DFT results

According to GGA-PBE, InGa3Al2N6 (P-4m2) has a conventional cell volume of 144.2 Å³ and a number of formula units Z of 1.